1. Co2MnTe6 (space group C2/m): r2SCAN+rVV10 volume dependence of the magnetic moment, ∂ln m/∂ln V 0.45, bulk modulus −V(∂P/∂V) 37.7 GPa
2. HfCrIn5 (space group P4/mmm, no. 123): r²SCAN volume dependence of the magnetic moment, ∂ln m/∂ln V 0.78, bulk modulus −V(∂P/∂V) 70.9 GPa
3. ordered Hf0.5Ti0.5Au3 (space group Pmm2, no. 25): r²SCAN volume dependence of the magnetic moment, ∂ln m/∂ln V 3.60, bulk modulus −V(∂P/∂V) 163 GPa
4. Mn2FeIr9 (space group P4/mmm, no. 123): r²SCAN volume dependence of the magnetic moment, ∂ln m/∂ln V 1.15, bulk modulus −V(∂P/∂V) 291 GPa
5. AuCr4S8 (space group F-43m, no. 216): r²SCAN volume dependence of the magnetic moment, ∂ln m/∂ln V 0.78, bulk modulus −V(∂P/∂V) 66.1 GPa
6. Mg2NiPd (space group P4/mmm, no. 123): r²SCAN volume dependence of the magnetic moment, ∂ln m/∂ln V 2.54, bulk modulus −V(∂P/∂V) 98.6 GPa
7. Ti6NbGa5 (space group Immm): r²SCAN volume dependence of the magnetic moment, ∂ln m/∂ln V 7.04, bulk modulus −V(∂P/∂V) 128 GPa
8. Sr2Co2O5 (space group Cm, no. 8): r2SCAN+U volume dependence of the magnetic moment, ∂ln m/∂ln V 0.27, bulk modulus −V(∂P/∂V) 75.3 GPa